Calculated properties

YFe₂Ge₂ in I4/mmm, no. 139
functional: PET-OMat-S (machine-learned potential)
remark: doubtful: it relaxed to a cell whose proportions differ from the given one's by over 8%
unit cell volume: 161.6 Å³
number of formula units Z: 2

Sr₂SnO₄ in Pbam, no. 55
functional: PET-OMat-S (machine-learned potential)
unit cell volume (Z = 2): 214.5 Å³

VWC in P3m1, no. 156
functional: r²SCAN
unit cell volume: 34.83 Å³
number of formula units Z: 1
volume per atom: 11.61 Å³

SrMgF₄ in P2₁, no. 4
functional: HSE
unit cell volume (Z = 12): 968.4 Å³

wurtzite GeC in P63mc
functional: GGA-PBEsol
unit cell volume (4 atoms): 47.94 Å³

CrV2O4 in I41/amd
functional: r²SCAN
unit cell volume: 291.5 Å³
number of atoms in the cell: 28

In2PbI6 in R3
functional: PET-OMat-S (machine-learned potential)
unit cell volume (hexagonal axes, Z = 3): 1225 Å³

MnTiBr₅ in C222₁, no. 20
functional: r²SCAN+U+rVV10
unit cell volume: 765.0 Å³
number of formula units Z: 4

Sc₂CuGa₃ in P3m1, no. 156
functional: r²SCAN
unit cell volume (6 atoms): 103.1 Å³
volume per atom: 17.18 Å³

Y₂ScInSb₄ in I4̄m2, no. 119
functional: PET-MAD-S 1.6 (machine-learned potential)
unit cell volume (Z = 2): 460.2 Å³

ZrTi₅W₂Zn₄ in I4/mmm, no. 139
functional: r²SCAN+D3(BJ)
unit cell volume: 379.9 Å³
number of atoms in the cell: 24

LaZr₃ in Pmm2, no. 25
functional: r²SCAN
unit cell volume: 104.5 Å³
number of atoms in the cell: 4

GaAl₃B₂N₆ in Cm, no. 8
functional: GGA-PBE
unit cell volume (24 atoms): 219.5 Å³
volume per atom: 9.144 Å³

Sn₂TaNbO₇ in Cm, no. 8
functional: r²SCAN
unit cell volume (Z = 2): 311.0 Å³

Sr₄Sb₂O in I4mm, no. 107
functional: GGA-PBEsol
unit cell volume: 416.1 Å³
number of formula units Z: 2

Cr₃Al in Pm3̄n, no. 223
functional: LAK
unit cell volume: 97.74 Å³
number of atoms in the cell: 8